| formula | symmetry | functional | result | observed |
|---|---|---|---|---|
| Li2CeF6 | P-31m, #162 | r2SCAN + SOC | r2SCAN gap with the coupling 3.07 eV | - |
| GeO2 | Fddd, #70 | r²SCAN | energy above hull 132 meV/atom; cohesive energy 4.87 eV/atom; density 3.52 g/cm³ | GeO2 (amorphous): density 3600 kg/m³; GeO2 (phase not stated): cohesive energy 5.01 eV per atom (heats of formation) |
| Ba2CuMo2F14 | C2/c, #15 | r2SCAN+U | density 4.58 g/cm³ | - |
| Y6TcO12 | R-3, #148 | r²SCAN | mean electron mass 5.10 m_e | - |